According to r²SCAN, La2NiSi3 (space group Fmmm, orthorhombic) has a shear modulus of 64.9 GPa, a Young's modulus of 158 GPa, a Poisson ratio of 0.22, a density of 5.51 g/cm³, a hydrostatic bulk modulus of 93.7 GPa and a universal anisotropy index of 0.08. At the r²SCAN+rVV10 level, orthorhombic SiP2 (space group Pnma, orthorhombic) shows a shear modulus of 24.7 GPa, a Young's modulus of 59.0 GPa, a Poisson ratio of 0.20, a density of 2.42 g/cm³, a hydrostatic bulk modulus of 26.0 GPa and a universal anisotropy index of 3.5. Experiment gives SiP2 (phase not stated) a bulk modulus of 128.4 GPa (298 K). According to r²SCAN+rVV10, ZrHSe (space group Cm) has a shear modulus of 73 GPa and a Young's modulus of 180 GPa. At the r²SCAN level, HfCoAs (space group Pnma, orthorhombic) shows a shear modulus of 101 GPa, a Young's modulus of 257 GPa, a Poisson ratio of 0.28, a density of 11.8 g/cm³, a hydrostatic bulk modulus of 194 GPa and a universal anisotropy index of 0.12.